Computed values

DFT-r2SCAN gives the crystalline PtW/a-HfO2 interface, with 2 O/nm² at the interface (remark: a learned potential made the glass; this method failed its lab check) an effective workfunction Φ_eff of 4.663 eV.

r²SCAN+rVV10 predicts that CsBeCl3 (C2/m) (remark: without LO-TO splitting) has a highest optical phonon frequency at Γ of 624 1/cm.

r²SCAN+U predicts that SrVF5 (C2/c) (remark: without LO-TO splitting) has a highest optical phonon frequency at Γ of 580 1/cm.

DFT-r2SCAN predicts that CmCd3P3 (P63/mmc) has a splitting between the top valence band and the next same-spin band of 0.00 eV.

HSEsol gives K7Ba8InNb8S32 (P1) a net magnetization of 0.00 Bohr magnetons per atom.

DFT-r2SCAN predicts that Y8CAs4S3 (R-3m) has a CIELAB lightness of 60, a CIE a* of -2, a CIELAB yellow-blue coordinate b* of 0.00 and a C*ab of 2.

DFT-r2SCAN predicts that SnGe (Imm2) (remark: metallic, and in good metals electrons carry most of the heat; the lattice part leaves out scattering by electrons, so may be too high) has a lowest Γ-point phonon frequency excluding acoustic modes (imaginary reported as negative) of 59.04 1/cm, a mean κ_lat (T = 300 K) of 21.24 W/(m K) and a mean κ_lat of the monoisotopic crystal at T = 300 K of 22.86 W/(m K).

DFT-r2SCAN predicts that Rh2NiV (P4/mmm) has a Ni quadrupolar coupling magnitude of 5.47 MHz, a highest Ni NQR frequency of 2.73 MHz, an electric field gradient (EFG) Vzz at rhodium nuclei of -4.23 ×10²¹ V/m² and a rhodium electric field gradient (EFG) asymmetry parameter of 0.95.